DFT results

Within DFT-PBE, tetragonal AgSrN (space group P4₂/mmc, tetragonal) is found to have a total magnetic moment of 0.00 μB/formula unit.